DFT results

Calculations on rock-salt HfC (space group Fm-3m) with r²SCAN yield a λep of 0.190 and an electron MFP at 300 K of 24.58 nm.